CaY₂O₄ [Fd3̄m, cubic]
functional: r²SCAN
isochoric heat capacity C_V at T = 50 K: 17.5 J/(mol K)
isochoric heat capacity C_V at T = 100 K: 56.7 J/(mol K)
isochoric heat capacity C_V at T = 200 K: 116.9 J/(mol K)
isochoric heat capacity C_V at T = 298 K: 142.8 J/(mol K)
isochoric heat capacity C_V at T = 600 K: 165.9 J/(mol K)
isochoric heat capacity C_V at T = 1000 K: 171.5 J/(mol K)

Sr₄Hf₃SnO₁₂ [P1̄, triclinic]
functional: r²SCAN
isochoric heat capacity C_V at T = 50 K: 82 J/(mol K)
isochoric heat capacity C_V at T = 100 K: 202 J/(mol K)
isochoric heat capacity C_V at T = 200 K: 342 J/(mol K)
isochoric heat capacity C_V at T = 298 K: 406 J/(mol K)
isochoric heat capacity C_V at T = 600 K: 470 J/(mol K)
isochoric heat capacity C_V at T = 1000 K: 488 J/(mol K)

ordered BeSiAs₀.₅P₁.₅ [C2, monoclinic]
functional: r²SCAN
isochoric heat capacity C_V at T = 50 K: 8.0 J/(mol K)
isochoric heat capacity C_V at T = 100 K: 27.2 J/(mol K)
isochoric heat capacity C_V at T = 200 K: 58.8 J/(mol K)
isochoric heat capacity C_V at T = 298 K: 76.0 J/(mol K)
isochoric heat capacity C_V at T = 600 K: 92.8 J/(mol K)
isochoric heat capacity C_V at T = 1000 K: 97.2 J/(mol K)

yttrium trifluoride (YF₃) [Cmcm, orthorhombic]
functional: r²SCAN
isochoric heat capacity C_V at T = 50 K: 10.0 J/(mol K)
isochoric heat capacity C_V at T = 100 K: 36.4 J/(mol K)
isochoric heat capacity C_V at T = 200 K: 71.2 J/(mol K)
isochoric heat capacity C_V at T = 298 K: 84.8 J/(mol K)
isochoric heat capacity C_V at T = 600 K: 95.6 J/(mol K)
isochoric heat capacity C_V at T = 1000 K: 98.4 J/(mol K)
lab value: YF3 (Pnma): heat capacity 86.9 J/(mol K) (298 K)

ErFe₂B₂ [I4/mmm, tetragonal]
functional: r²SCAN
isochoric heat capacity C_V at T = 50 K: 16.0 J/(mol K)
isochoric heat capacity C_V at T = 100 K: 44.0 J/(mol K)
isochoric heat capacity C_V at T = 200 K: 82.5 J/(mol K)
isochoric heat capacity C_V at T = 298 K: 101.0 J/(mol K)
isochoric heat capacity C_V at T = 600 K: 118.0 J/(mol K)
isochoric heat capacity C_V at T = 1000 K: 122.0 J/(mol K)

cristobalite-like germanium(IV) selenide (GeSe2) [I4̄2d, tetragonal]
functional: r2SCAN+rVV10
isochoric heat capacity C_V at T = 50 K: 28.5 J/(mol K)
isochoric heat capacity C_V at T = 100 K: 48.6 J/(mol K)
isochoric heat capacity C_V at T = 200 K: 65.4 J/(mol K)
isochoric heat capacity C_V at T = 298 K: 70.2 J/(mol K)
isochoric heat capacity C_V at T = 600 K: 73.5 J/(mol K)
isochoric heat capacity C_V at T = 1000 K: 74.4 J/(mol K)
lab value: GeSe2 (phase not stated): heat capacity 17.007 cal/(mol K) (298 K)

half-Heusler TaFeSb [F4̄3m, cubic]
functional: r²SCAN
isochoric heat capacity C_V at T = 50 K: 15.6 J/(mol K)
isochoric heat capacity C_V at T = 100 K: 41.4 J/(mol K)
isochoric heat capacity C_V at T = 200 K: 62.7 J/(mol K)
isochoric heat capacity C_V at T = 298 K: 69.0 J/(mol K)
isochoric heat capacity C_V at T = 600 K: 73.2 J/(mol K)
isochoric heat capacity C_V at T = 1000 K: 74.4 J/(mol K)

Na₄TlIn₃O₈ [R3̄m, rhombohedral]
functional: r²SCAN
isochoric heat capacity C_V at T = 50 K: 53 J/(mol K)
isochoric heat capacity C_V at T = 100 K: 152 J/(mol K)
isochoric heat capacity C_V at T = 200 K: 282 J/(mol K)
isochoric heat capacity C_V at T = 298 K: 336 J/(mol K)
isochoric heat capacity C_V at T = 600 K: 381 J/(mol K)
isochoric heat capacity C_V at T = 1000 K: 392 J/(mol K)

CuFeV₄O₁₂ [C2, monoclinic]
functional: r2SCAN+U
isochoric heat capacity C_V at T = 50 K: 63 J/(mol K)
isochoric heat capacity C_V at T = 100 K: 155 J/(mol K)
isochoric heat capacity C_V at T = 200 K: 270 J/(mol K)
isochoric heat capacity C_V at T = 298 K: 331 J/(mol K)
isochoric heat capacity C_V at T = 600 K: 407 J/(mol K)
isochoric heat capacity C_V at T = 1000 K: 432 J/(mol K)

ordered CuAlSe₀.₅S₁.₅ [C2, monoclinic]
functional: r²SCAN
isochoric heat capacity C_V at T = 50 K: 22.8 J/(mol K)
isochoric heat capacity C_V at T = 100 K: 48.4 J/(mol K)
isochoric heat capacity C_V at T = 200 K: 76.8 J/(mol K)
isochoric heat capacity C_V at T = 298 K: 87.6 J/(mol K)
isochoric heat capacity C_V at T = 600 K: 96.4 J/(mol K)
isochoric heat capacity C_V at T = 1000 K: 98.4 J/(mol K)

ordered In₀.₁₂₅Ga₀.₈₇₅Sb [F4̄3m, cubic]
functional: r2SCAN+rVV10
isochoric heat capacity C_V at T = 50 K: 18.8 J/(mol K)
isochoric heat capacity C_V at T = 100 K: 34.6 J/(mol K)
isochoric heat capacity C_V at T = 200 K: 45.0 J/(mol K)
isochoric heat capacity C_V at T = 298 K: 47.6 J/(mol K)
isochoric heat capacity C_V at T = 600 K: 49.2 J/(mol K)
isochoric heat capacity C_V at T = 1000 K: 49.6 J/(mol K)

scandium dihydrogen phosphate (Sc(H₂PO₄)₃) [R3c, rhombohedral]
functional: r²SCAN
isochoric heat capacity C_V at T = 50 K: 66 J/(mol K)
isochoric heat capacity C_V at T = 100 K: 130 J/(mol K)
isochoric heat capacity C_V at T = 200 K: 227 J/(mol K)
isochoric heat capacity C_V at T = 298 K: 297 J/(mol K)
isochoric heat capacity C_V at T = 600 K: 414 J/(mol K)
isochoric heat capacity C_V at T = 1000 K: 471 J/(mol K)

Mg2Rh5GaB2 [P4/mbm]
functional: r²SCAN
isochoric heat capacity C_V at T = 50 K: 39 J/(mol K)
isochoric heat capacity C_V at T = 100 K: 115 J/(mol K)
isochoric heat capacity C_V at T = 200 K: 189 J/(mol K)
isochoric heat capacity C_V at T = 298 K: 217 J/(mol K)
isochoric heat capacity C_V at T = 600 K: 240 J/(mol K)
isochoric heat capacity C_V at T = 1000 K: 246 J/(mol K)

MnCr₂SnO₆ [R3, rhombohedral]
functional: r2SCAN+U
isochoric heat capacity C_V at T = 50 K: 16 J/(mol K)
isochoric heat capacity C_V at T = 100 K: 60 J/(mol K)
isochoric heat capacity C_V at T = 200 K: 141 J/(mol K)
isochoric heat capacity C_V at T = 298 K: 186 J/(mol K)
isochoric heat capacity C_V at T = 600 K: 230 J/(mol K)
isochoric heat capacity C_V at T = 1000 K: 242 J/(mol K)

TlHgAsS₃ [Cmce, orthorhombic]
functional: r2SCAN+rVV10
isochoric heat capacity C_V at T = 50 K: 65.4 J/(mol K)
isochoric heat capacity C_V at T = 100 K: 99.6 J/(mol K)
isochoric heat capacity C_V at T = 200 K: 130.2 J/(mol K)
isochoric heat capacity C_V at T = 298 K: 139.8 J/(mol K)
isochoric heat capacity C_V at T = 600 K: 147.0 J/(mol K)
isochoric heat capacity C_V at T = 1000 K: 148.8 J/(mol K)

Sc₃NiC₄ [Immm, orthorhombic]
functional: r²SCAN
isochoric heat capacity C_V at T = 50 K: 8.0 J/(mol K)
isochoric heat capacity C_V at T = 100 K: 45.6 J/(mol K)
isochoric heat capacity C_V at T = 200 K: 111.2 J/(mol K)
isochoric heat capacity C_V at T = 298 K: 144.8 J/(mol K)
isochoric heat capacity C_V at T = 600 K: 181.6 J/(mol K)
isochoric heat capacity C_V at T = 1000 K: 192.8 J/(mol K)

Mg₃HfZr₂N₆ [C2/m, monoclinic]
functional: r²SCAN
isochoric heat capacity C_V at T = 50 K: 22 J/(mol K)
isochoric heat capacity C_V at T = 100 K: 78 J/(mol K)
isochoric heat capacity C_V at T = 200 K: 175 J/(mol K)
isochoric heat capacity C_V at T = 298 K: 228 J/(mol K)
isochoric heat capacity C_V at T = 600 K: 278 J/(mol K)
isochoric heat capacity C_V at T = 1000 K: 292 J/(mol K)

Zr₃Fe₂Si₃ [Cmcm, orthorhombic]
functional: r²SCAN
isochoric heat capacity C_V at T = 50 K: 28.8 J/(mol K)
isochoric heat capacity C_V at T = 100 K: 91.2 J/(mol K)
isochoric heat capacity C_V at T = 200 K: 155.2 J/(mol K)
isochoric heat capacity C_V at T = 298 K: 176.8 J/(mol K)
isochoric heat capacity C_V at T = 600 K: 193.6 J/(mol K)
isochoric heat capacity C_V at T = 1000 K: 197.6 J/(mol K)

KNd₂NbO₆ [C2/m, monoclinic]
functional: r²SCAN
isochoric heat capacity C_V at T = 50 K: 37 J/(mol K)
isochoric heat capacity C_V at T = 100 K: 95 J/(mol K)
isochoric heat capacity C_V at T = 200 K: 166 J/(mol K)
isochoric heat capacity C_V at T = 298 K: 201 J/(mol K)
isochoric heat capacity C_V at T = 600 K: 234 J/(mol K)
isochoric heat capacity C_V at T = 1000 K: 244 J/(mol K)

ordered AgBSe₁.₅S₀.₅ [C2, monoclinic]
functional: r²SCAN
isochoric heat capacity C_V at T = 50 K: 29.2 J/(mol K)
isochoric heat capacity C_V at T = 100 K: 52.0 J/(mol K)
isochoric heat capacity C_V at T = 200 K: 74.4 J/(mol K)
isochoric heat capacity C_V at T = 298 K: 85.2 J/(mol K)
isochoric heat capacity C_V at T = 600 K: 95.2 J/(mol K)
isochoric heat capacity C_V at T = 1000 K: 98.0 J/(mol K)

Li3NbO4 [I-43m]
functional: r²SCAN
isochoric heat capacity C_V at T = 50 K: 10.4 J/(mol K)
isochoric heat capacity C_V at T = 100 K: 46.4 J/(mol K)
isochoric heat capacity C_V at T = 200 K: 115.2 J/(mol K)
isochoric heat capacity C_V at T = 298 K: 149.6 J/(mol K)
isochoric heat capacity C_V at T = 600 K: 184.0 J/(mol K)
isochoric heat capacity C_V at T = 1000 K: 193.6 J/(mol K)

SbSiTe₃ [R3̄, rhombohedral]
functional: r2SCAN+rVV10
isochoric heat capacity C_V at T = 50 K: 62.0 J/(mol K)
isochoric heat capacity C_V at T = 100 K: 92.0 J/(mol K)
isochoric heat capacity C_V at T = 200 K: 111.5 J/(mol K)
isochoric heat capacity C_V at T = 298 K: 118.0 J/(mol K)
isochoric heat capacity C_V at T = 600 K: 123.0 J/(mol K)
isochoric heat capacity C_V at T = 1000 K: 124.0 J/(mol K)

In2SnSiP4 [Fmm2]
functional: r²SCAN
isochoric heat capacity C_V at T = 50 K: 54.4 J/(mol K)
isochoric heat capacity C_V at T = 100 K: 103.2 J/(mol K)
isochoric heat capacity C_V at T = 200 K: 157.6 J/(mol K)
isochoric heat capacity C_V at T = 298 K: 177.6 J/(mol K)
isochoric heat capacity C_V at T = 600 K: 193.6 J/(mol K)
isochoric heat capacity C_V at T = 1000 K: 197.6 J/(mol K)

KBa₄Sb₃O [I4/mcm, tetragonal]
functional: r2SCAN+rVV10
isochoric heat capacity C_V at T = 50 K: 121.5 J/(mol K)
isochoric heat capacity C_V at T = 100 K: 180.0 J/(mol K)
isochoric heat capacity C_V at T = 200 K: 209.7 J/(mol K)
isochoric heat capacity C_V at T = 298 K: 217.8 J/(mol K)
isochoric heat capacity C_V at T = 600 K: 222.3 J/(mol K)
isochoric heat capacity C_V at T = 1000 K: 224.1 J/(mol K)

CuAu-ordered InGaSb2 [P-4m2]
functional: r2SCAN+rVV10
isochoric heat capacity C_V at T = 50 K: 41.2 J/(mol K)
isochoric heat capacity C_V at T = 100 K: 72.8 J/(mol K)
isochoric heat capacity C_V at T = 200 K: 91.2 J/(mol K)
isochoric heat capacity C_V at T = 298 K: 96.0 J/(mol K)
isochoric heat capacity C_V at T = 600 K: 98.8 J/(mol K)
isochoric heat capacity C_V at T = 1000 K: 99.6 J/(mol K)

C₆H₁₆Br₄Cu₂N₂ [P2₁/c, monoclinic]
functional: r2SCAN+rVV10
isochoric heat capacity C_V at T = 50 K: 114 J/(mol K)
isochoric heat capacity C_V at T = 100 K: 189 J/(mol K)
isochoric heat capacity C_V at T = 200 K: 258 J/(mol K)
isochoric heat capacity C_V at T = 298 K: 309 J/(mol K)
isochoric heat capacity C_V at T = 600 K: 456 J/(mol K)
isochoric heat capacity C_V at T = 1000 K: 570 J/(mol K)

Mg₃Hf₂ZrN₆ [C2/m, monoclinic]
functional: r²SCAN
isochoric heat capacity C_V at T = 50 K: 25 J/(mol K)
isochoric heat capacity C_V at T = 100 K: 80 J/(mol K)
isochoric heat capacity C_V at T = 200 K: 176 J/(mol K)
isochoric heat capacity C_V at T = 298 K: 227 J/(mol K)
isochoric heat capacity C_V at T = 600 K: 277 J/(mol K)
isochoric heat capacity C_V at T = 1000 K: 292 J/(mol K)

α-copper iodate (Cu(IO3)2)
functional: r²SCAN
isochoric heat capacity C_V at T = 50 K: 42.3 J/(mol K)
isochoric heat capacity C_V at T = 100 K: 90.0 J/(mol K)
isochoric heat capacity C_V at T = 200 K: 145.8 J/(mol K)
isochoric heat capacity C_V at T = 298 K: 174.6 J/(mol K)
isochoric heat capacity C_V at T = 600 K: 207.9 J/(mol K)
isochoric heat capacity C_V at T = 1000 K: 217.8 J/(mol K)

WOF₃ [P2₁2₁2₁, orthorhombic]
functional: r2SCAN+U
isochoric heat capacity C_V at T = 50 K: 20.0 J/(mol K)
isochoric heat capacity C_V at T = 100 K: 48.5 J/(mol K)
isochoric heat capacity C_V at T = 200 K: 82.0 J/(mol K)
isochoric heat capacity C_V at T = 298 K: 98.5 J/(mol K)
isochoric heat capacity C_V at T = 600 K: 116.0 J/(mol K)
isochoric heat capacity C_V at T = 1000 K: 121.5 J/(mol K)

NiAs-type chromium monoantimonide (CrSb) [P6₃/mmc, hexagonal]
functional: r²SCAN
isochoric heat capacity C_V at T = 50 K: 14.4 J/(mol K)
isochoric heat capacity C_V at T = 100 K: 32.2 J/(mol K)
isochoric heat capacity C_V at T = 200 K: 44.0 J/(mol K)
isochoric heat capacity C_V at T = 298 K: 47.2 J/(mol K)
isochoric heat capacity C_V at T = 600 K: 49.2 J/(mol K)
isochoric heat capacity C_V at T = 1000 K: 49.6 J/(mol K)
lab value: heat capacity 12.7 cal/(mol K) (298 K)

BaPd [Cmcm, orthorhombic]
functional: r²SCAN
isochoric heat capacity C_V at T = 50 K: 34.6 J/(mol K)
isochoric heat capacity C_V at T = 100 K: 45.2 J/(mol K)
isochoric heat capacity C_V at T = 200 K: 48.6 J/(mol K)
isochoric heat capacity C_V at T = 298 K: 49.4 J/(mol K)
isochoric heat capacity C_V at T = 600 K: 49.8 J/(mol K)
isochoric heat capacity C_V at T = 1000 K: 49.8 J/(mol K)

CsRb2TlCl4 [P2/m]
functional: r2SCAN+rVV10
isochoric heat capacity C_V at T = 50 K: 122.4 J/(mol K)
isochoric heat capacity C_V at T = 100 K: 172.0 J/(mol K)
isochoric heat capacity C_V at T = 200 K: 192.0 J/(mol K)
isochoric heat capacity C_V at T = 298 K: 196.0 J/(mol K)
isochoric heat capacity C_V at T = 600 K: 198.4 J/(mol K)
isochoric heat capacity C_V at T = 1000 K: 199.2 J/(mol K)